C10H18AgN3O6 in P-1; r2SCAN+rVV10 shifted to the HSE06 gap; theoretical energy difference ΔE (absorption onset minus band gap): 0.02 eV; theoretical maximum power conversion efficiency of a 0.5 μm thick solar cell from direct absorption: 19.9 %
Fr2MnI5 in #107; r2SCAN+U+rVV10 shifted to the HSE06 gap; theoretical energy difference ΔE (absorption onset minus band gap): 0.09 eV; direct absorption edge (α = 10 μm⁻¹): 0.86 eV; direct optical absorption coefficient α at λ = 589 nm: 2.1 per μm; theoretical maximum power conversion efficiency of a 0.5 μm thick solar cell from direct absorption: 19.3 %